At the HSE06+D3 level, WO2F2 [Pmc21] shows a magnetic moment of 0.00 μB per formula unit.

At the r²SCAN+rVV10 level, Cs2LiPO4 [Cmc21] shows a magnetic moment of 0.00 μB per formula unit.

At the DFT-r2SCAN level, Sc4Bi3Se [R-3m] shows a magnetic moment of 0.00 μB per formula unit.

According to DFT-HSE06, BaSr5O6 (barium strontium oxide) [P4/mmm] has a magnetic moment of 0.00 μB per formula unit.

At the DFT-r2SCAN level, Ti3Cd2C2 (titanium cadmium carbide) [R-3m] shows a magnetic moment of 0.00 μB per formula unit.

According to WC, MgNiFe4O8 (magnesium nickel iron oxide) [R3m] has a magnetic moment of 11.45 μB per formula unit.

At the PBEsol+SOC level, KPrTe4 [P4/nbm] (remark: other calculations of this phase find no net moment) shows a magnetic moment of 2.05 μB per formula unit.

According to DFT-HSE06, Cs2ReF6 [P-3m1] (remark: other calculations of this phase find no net moment) has a magnetic moment of 3.00 μB per formula unit.